Simulation summary

formula & space group & system & functional & remark & result \\
\hline
CsRb2CdH5 & I4/mcm & - & r²SCAN & - & computed lowest direct bandgap 3.19 eV \\
ClGeSb & P2/m & - & r2SCAN+rVV10 & - & atomic volume 30.0 A^3/atom \\
Dy2NdTe6Tl3 & C2/m & - & r2SCAN+rVV10 & - & hole effective mass perpendicular to the ab plane 0.17 m_0; hole mass along the b-axis 0.26 m_0; hole effective mass along the a axis 0.26 m_0 \\
V4Ir6AlIn & I4/mmm & - & AM05 & - & computed electronic band gap 0.00 eV \\
CoSe5 & P2/m & - & r²SCAN & - & worst-axis ρ_0λ 71.4 ×10⁻¹⁶ Ω m² \\
MgSn6Sr & Amm2 & - & r²SCAN & - & size of the Mg NMR quadrupolar coupling C_Q 2.47 MHz; highest Mg NQR frequency 0.660 MHz \\
LaORhSb & P4/nmm & - & r²SCAN & - & unscreened plasma frequency 3.00 eV; root-mean-square Fermi velocity 3.74 ×10⁵ m/s; figure of merit ρ_0λ 23.0 ×10⁻¹⁶ Ω m²; smallest principal plasma frequency 0.39 eV; maximum plasma energy ħω_p 3.67 eV; figure of merit ρλ along the optimal transport axis 15.4 ×10⁻¹⁶ Ω m² \\
Co2FePd & P4/mmm & using the FeCo2Ni cell parameters & r²SCAN & - & average DOS within approximately ±0.2 eV of the Fermi level 0.648 states/eV per atom; average Fermi velocity 4.658 10⁵ m/s; spin polarisation near the Fermi level -62.56 %; largest atomic spin magnetic moment 2.900 μB \\
Sr2SnTe3 & Immm & - & HSE06 with spin–orbit coupling & - & intrinsic σ/τ along the a axis at 900 K 0.00020 ×10¹⁸ per Ω m s; b-axis electrical conductivity per relaxation time σ/τ of the undoped material at 900 K 0.0071 ×10¹⁸ per Ω m s; undoped electrical conductivity over relaxation time along the c axis at 900 K 7.7e-05 ×10¹⁸ per Ω m s \\
Ag2BaGe2 & I4/mmm & - & r²SCAN & - & bulk modulus B_0 64 GPa \\
P3Pt7Sr2Zn & I-4m2 & - & r²SCAN & - & heat of formation -0.89 eV/atom \\
wurtzite gallium(III) nitride & - & defect pair of calcium replacing gallium and silicon replacing gallium & HSE06 & - & total magnetization for charge state q = +1 1 μB; total magnetization for charge state q = 0 0 μB \\
BaC2F2O6Pb2 & R-3m & - & r2SCAN+rVV10 & - & second-order elastic constant C11 128 GPa; second-order elastic constant C12 66.3 GPa; second-order elastic constant C13 33.8 GPa; second-order elastic constant C33 64.8 GPa; second-order elastic constant C44 24.5 GPa; second-order elastic constant C14 -3.3 GPa \\
tetragonal LaVO4 & I41/amd & - & perturbation theory (r2SCAN) & - & ε_inf specified in the AMSET settings 3.9 \\
ordered Hg0.8Cd0.2F2 & I4/m & - & r2SCAN shifted to the HSE06 gap & - & optical absorption edge at 1 μm⁻¹ (direct transitions only) 3.85 eV; computed optical absorption onset relative to E_g 0.65 eV; optical absorption edge at 10 μm⁻¹ (direct transitions only) 4.79 eV; direct absorption coefficient at 589 nm 0.00 per μm; ideal solar cell efficiency for a 0.5 μm thick absorber with direct absorption only 0.7 % \\
Bi2Hf2Si3 & P2_1/c & - & r2SCAN+rVV10 & - & magnetic moment 0.00 μB per atom \\
CrRbSe2 & R-3m & - & PBEsol & - & CBM effective mass 0.35 m_0 \\
Ga4Sb2SnTe & I-42m & pressure: 8 GPa & LDA & - & lowest optical phonon frequency at Γ (imaginary shown as negative) 32.26 1/cm \\
ordered Sn0.25Si0.75 & Cm & +3% biaxial strain parallel to (001), zero out-of-plane strain & r²SCAN & - & strain energy per atom 23.39 meV/atom; direction-averaged in-plane stress σ_ip (positive for tension) 4.997 GPa \\
C18H18INOS & P-1 & - & r2SCAN+rVV10 & - & number of electrons in occupied 2p states per N atom 2.7; band center ε_2p − E_VBM of occupied N states -6.28 eV; number of electrons in occupied 3p states per S atom 3.7; band center ε_3p − E_VBM of occupied S states -4.40 eV; number of electrons in occupied 5p states per I atom 5.7; band center ε_5p − E_VBM of occupied I states -0.14 eV \\
LuNb2ScSi2 & P4mm & - & HSE06 & - & computed electronic band gap 0.00 eV \\
Fe5Ge & P-3m1 & (11-20) face, 8.0 Å thick film & HSE06 & doubtful & workfunction 4.62 eV \\
La3Se4Sr & Cmmm & - & r2SCAN+rVV10 & - & imaginary part of the dielectric constant due to interband transitions at 3 eV 0.93; imaginary part of the dielectric constant due to interband transitions at 5 eV 7.5 \\
C40 NbGe2(0001)/paraelectric BaAl2O4(0001) & - & - & r2SCAN+rVV10 & - & minimum atom–atom distance between film and substrate 2.12 Å; interface dipole potential step ΔV 0.620 eV \\